First-principles data

We ran HSE on the (0 0 1) Pd₄ScAs₂ surface (P4₂/mnm) (4.0 Å film) (remark: doubtful: it includes the strain energy of another functional's geometry) and found that its surface energy is 1.16 J/m2.

We ran r²SCAN on the (1 1 0) FeMn₃ surface (Pmmm) and found that its surface energy is 1.77 J/m2.

When the (0 1 0) Zn₁₅CaSi₈O₃₂ surface (P1) is calculated with r²SCAN, the surface energy is 0.92 J/m2.

We ran r2SCAN+rVV10 on the (0001) Bi₄GeSe₇ surface (P3̄m1) and found that its surface energy is 0.15 J/m2.

When the (0 0 1) Sn₂Lu surface (Cmcm) (6.4 Å film) is calculated with GGA-PBEsol, the surface energy is 1.10 J/m2.

We ran r²SCAN on the (1 0 0) Hf₃O₃N₂ surface (Cmcm) (Hf₃O₃N₂-terminated, with Hf₃O₃N₂ beneath) and found that its surface energy is 1.34 J/m2.

When the (110) surface of MnRh4Ga3 (Fd-3m) is calculated with r²SCAN, the surface energy is 1.79 J/m2.

When the (0 2 1) Ca₂Ge₃O₈ surface (C2/m) is calculated with r²SCAN, the surface energy is 0.99 J/m2.

We ran MACE-MPA-0 (machine-learned potential) on the (101̄0) Fe₃CrSb₄ surface (P3̄m1) (3.4 Å film) and found that its surface energy is 0.88 J/m2.

We ran r²SCAN on the (1 0 3̄) Ta₃LaN₆ surface (P2₁/m) and found that its surface energy is 1.09 J/m2.

When the (112) surface of W2B (I4/mcm) is calculated with GGA-PBEsol, the surface energy is 3.73 J/m2.

We ran r2SCAN+rVV10 on the (0001) Bi₂PTe₃I₃ surface (P31m) and found that its surface energy is 0.14 J/m2.